Calculated properties

compound & space group & method & result & experiment \\
\hline
B2 ZrCo & Pm-3m & r²SCAN & heat capacity at 50 K and constant volume 12.2 J/(mol K); heat capacity at 100 K and constant volume 32.2 J/(mol K); heat capacity at 200 K and constant volume 44.4 J/(mol K); heat capacity at 298 K and constant volume 47.2 J/(mol K); heat capacity at 600 K and constant volume 49.2 J/(mol K); heat capacity at 1000 K and constant volume 49.6 J/(mol K) & - \\
La$_3$Y$_{13}$O$_{24}$ & C2, #5 & r²SCAN & heat capacity at 50 K and constant volume 108 J/(mol K); heat capacity at 100 K and constant volume 336 J/(mol K); heat capacity at 200 K and constant volume 668 J/(mol K); heat capacity at 298 K and constant volume 816 J/(mol K); heat capacity at 600 K and constant volume 948 J/(mol K); heat capacity at 1000 K and constant volume 980 J/(mol K) & - \\
Fe(H2PO2)3 & R-3 & r2SCAN+rVV10 & heat capacity at 50 K and constant volume 35 J/(mol K); heat capacity at 100 K and constant volume 90 J/(mol K); heat capacity at 200 K and constant volume 157 J/(mol K); heat capacity at 298 K and constant volume 202 J/(mol K); heat capacity at 600 K and constant volume 290 J/(mol K); heat capacity at 1000 K and constant volume 341 J/(mol K) & - \\
Sm$_2$O$_2$Se & P-3m1, #164 & r²SCAN & heat capacity at 50 K and constant volume 26.5 J/(mol K); heat capacity at 100 K and constant volume 60.5 J/(mol K); heat capacity at 200 K and constant volume 95.0 J/(mol K); heat capacity at 298 K and constant volume 109.0 J/(mol K); heat capacity at 600 K and constant volume 120.5 J/(mol K); heat capacity at 1000 K and constant volume 123.0 J/(mol K) & - \\
Li2Ti6O13 & C2/m & r²SCAN & heat capacity at 50 K and constant volume 36 J/(mol K); heat capacity at 100 K and constant volume 132 J/(mol K); heat capacity at 200 K and constant volume 294 J/(mol K); heat capacity at 298 K and constant volume 384 J/(mol K); heat capacity at 600 K and constant volume 479 J/(mol K); heat capacity at 1000 K and constant volume 506 J/(mol K) & - \\
MnScO$_3$ & P2$_1$/c, #14 & r2SCAN+U & heat capacity at 50 K and constant volume 9.5 J/(mol K); heat capacity at 100 K and constant volume 33.0 J/(mol K); heat capacity at 200 K and constant volume 73.5 J/(mol K); heat capacity at 298 K and constant volume 95.0 J/(mol K); heat capacity at 600 K and constant volume 116.0 J/(mol K); heat capacity at 1000 K and constant volume 121.5 J/(mol K) & - \\
Ga$_2$GeO$_5$ & Cmcm, #63 & r²SCAN & heat capacity at 50 K and constant volume 17.6 J/(mol K); heat capacity at 100 K and constant volume 55.2 J/(mol K); heat capacity at 200 K and constant volume 112.0 J/(mol K); heat capacity at 298 K and constant volume 144.8 J/(mol K); heat capacity at 600 K and constant volume 181.6 J/(mol K); heat capacity at 1000 K and constant volume 192.8 J/(mol K) & - \\
ZnAl$_2$Se$_4$ & I-4, #82 & r²SCAN & heat capacity at 50 K and constant volume 51.1 J/(mol K); heat capacity at 100 K and constant volume 100.1 J/(mol K); heat capacity at 200 K and constant volume 144.2 J/(mol K); heat capacity at 298 K and constant volume 158.9 J/(mol K); heat capacity at 600 K and constant volume 170.1 J/(mol K); heat capacity at 1000 K and constant volume 172.9 J/(mol K) & - \\
CaUO$_4$ & R-3m, #166 & r²SCAN & heat capacity at 50 K and constant volume 15.0 J/(mol K); heat capacity at 100 K and constant volume 46.8 J/(mol K); heat capacity at 200 K and constant volume 94.2 J/(mol K); heat capacity at 298 K and constant volume 117.6 J/(mol K); heat capacity at 600 K and constant volume 139.8 J/(mol K); heat capacity at 1000 K and constant volume 145.8 J/(mol K) & heat capacity = 123.8 J/(mol K) (rhombohedral, 298.15 K, adiabatic calorimetry) \\
CaAl$_4$Te$_7$ & Pmn2$_1$, #31 & r2SCAN+rVV10 & heat capacity at 50 K and constant volume 124 J/(mol K); heat capacity at 100 K and constant volume 197 J/(mol K); heat capacity at 200 K and constant volume 259 J/(mol K); heat capacity at 298 K and constant volume 280 J/(mol K); heat capacity at 600 K and constant volume 294 J/(mol K); heat capacity at 1000 K and constant volume 298 J/(mol K) & - \\
Ba$_4$Ir$_3$O$_{10}$ & Cmce, #64 & r²SCAN & heat capacity at 50 K and constant volume 95 J/(mol K); heat capacity at 100 K and constant volume 189 J/(mol K); heat capacity at 200 K and constant volume 296 J/(mol K); heat capacity at 298 K and constant volume 350 J/(mol K); heat capacity at 600 K and constant volume 401 J/(mol K); heat capacity at 1000 K and constant volume 415 J/(mol K) & - \\
AlWO$_4$ & C2/m, #12 & r2SCAN+U & heat capacity at 50 K and constant volume 7.8 J/(mol K); heat capacity at 100 K and constant volume 28.2 J/(mol K); heat capacity at 200 K and constant volume 73.8 J/(mol K); heat capacity at 298 K and constant volume 102.0 J/(mol K); heat capacity at 600 K and constant volume 134.4 J/(mol K); heat capacity at 1000 K and constant volume 144.0 J/(mol K) & - \\
Sc$_3$CrO$_6$ & R-3, #148 & r2SCAN+U & heat capacity at 50 K and constant volume 10 J/(mol K); heat capacity at 100 K and constant volume 52 J/(mol K); heat capacity at 200 K and constant volume 138 J/(mol K); heat capacity at 298 K and constant volume 185 J/(mol K); heat capacity at 600 K and constant volume 230 J/(mol K); heat capacity at 1000 K and constant volume 242 J/(mol K) & - \\
TmZn$_2$ & Imma, #74 & r²SCAN & heat capacity at 50 K and constant volume 31.5 J/(mol K); heat capacity at 100 K and constant volume 56.7 J/(mol K); heat capacity at 200 K and constant volume 69.3 J/(mol K); heat capacity at 298 K and constant volume 72.3 J/(mol K); heat capacity at 600 K and constant volume 74.1 J/(mol K); heat capacity at 1000 K and constant volume 74.7 J/(mol K) & - \\
MgGe(PO$_4$)$_2$ & C2/m, #12 & r²SCAN & heat capacity at 50 K and constant volume 14 J/(mol K); heat capacity at 100 K and constant volume 59 J/(mol K); heat capacity at 200 K and constant volume 138 J/(mol K); heat capacity at 298 K and constant volume 187 J/(mol K); heat capacity at 600 K and constant volume 256 J/(mol K); heat capacity at 1000 K and constant volume 282 J/(mol K) & - \\
Cs$_3$Ga$_2$F$_9$ & P6$_3$/mmc, #194 & r²SCAN & heat capacity at 50 K and constant volume 106 J/(mol K); heat capacity at 100 K and constant volume 186 J/(mol K); heat capacity at 200 K and constant volume 269 J/(mol K); heat capacity at 298 K and constant volume 305 J/(mol K); heat capacity at 600 K and constant volume 336 J/(mol K); heat capacity at 1000 K and constant volume 344 J/(mol K) & - \\
CaNiSi$_2$ & Cmcm, #63 & r²SCAN & heat capacity at 50 K and constant volume 13.6 J/(mol K); heat capacity at 100 K and constant volume 45.2 J/(mol K); heat capacity at 200 K and constant volume 78.0 J/(mol K); heat capacity at 298 K and constant volume 88.8 J/(mol K); heat capacity at 600 K and constant volume 96.8 J/(mol K); heat capacity at 1000 K and constant volume 98.8 J/(mol K) & - \\
Ca$_2$Sn$_3$O$_8$ & P6$_3$mc, #186 & r²SCAN & heat capacity at 50 K and constant volume 35 J/(mol K); heat capacity at 100 K and constant volume 96 J/(mol K); heat capacity at 200 K and constant volume 196 J/(mol K); heat capacity at 298 K and constant volume 250 J/(mol K); heat capacity at 600 K and constant volume 302 J/(mol K); heat capacity at 1000 K and constant volume 316 J/(mol K) & - \\
Ba2MgGa2P4 & C2/m & r²SCAN & heat capacity at 50 K and constant volume 68.4 J/(mol K); heat capacity at 100 K and constant volume 135.9 J/(mol K); heat capacity at 200 K and constant volume 191.7 J/(mol K); heat capacity at 298 K and constant volume 207.9 J/(mol K); heat capacity at 600 K and constant volume 220.5 J/(mol K); heat capacity at 1000 K and constant volume 223.2 J/(mol K) & - \\
Ni$_3$(AsO$_4$)$_2$ & P-1, #2 & r2SCAN+U & heat capacity at 50 K and constant volume 30 J/(mol K); heat capacity at 100 K and constant volume 96 J/(mol K); heat capacity at 200 K and constant volume 187 J/(mol K); heat capacity at 298 K and constant volume 237 J/(mol K); heat capacity at 600 K and constant volume 295 J/(mol K); heat capacity at 1000 K and constant volume 313 J/(mol K) & Ni3(AsO4)2 (phase not stated): heat capacity = 265.4 J/(mol K) (298.15 K) \\
L12 Mn$_3$Ge & Pm-3m, #221 & r²SCAN & heat capacity at 50 K and constant volume 19.6 J/(mol K); heat capacity at 100 K and constant volume 57.6 J/(mol K); heat capacity at 200 K and constant volume 85.6 J/(mol K) & - \\
Ca2MgSe3 & Immm & r²SCAN & heat capacity at 50 K and constant volume 46.8 J/(mol K); heat capacity at 100 K and constant volume 101.4 J/(mol K); heat capacity at 200 K and constant volume 134.4 J/(mol K); heat capacity at 298 K and constant volume 142.2 J/(mol K); heat capacity at 600 K and constant volume 147.6 J/(mol K); heat capacity at 1000 K and constant volume 148.8 J/(mol K) & - \\
AuInSnSe$_3$ & Cmcm, #63 & r2SCAN+rVV10 & heat capacity at 50 K and constant volume 72.6 J/(mol K); heat capacity at 100 K and constant volume 117.0 J/(mol K); heat capacity at 200 K and constant volume 139.8 J/(mol K); heat capacity at 298 K and constant volume 145.2 J/(mol K); heat capacity at 600 K and constant volume 148.2 J/(mol K); heat capacity at 1000 K and constant volume 149.4 J/(mol K) & - \\
MgZnTe2 & Pmn21 & r2SCAN+rVV10 & heat capacity at 50 K and constant volume 40.4 J/(mol K); heat capacity at 100 K and constant volume 69.2 J/(mol K); heat capacity at 200 K and constant volume 89.6 J/(mol K); heat capacity at 298 K and constant volume 94.8 J/(mol K); heat capacity at 600 K and constant volume 98.4 J/(mol K); heat capacity at 1000 K and constant volume 99.2 J/(mol K) & - \\